Simulation summary

Compound, Symmetry, Method, net spin moment [μB per atom]
YSc5Ga3, P63/mcm, r2SCAN meta-GGA, 0.3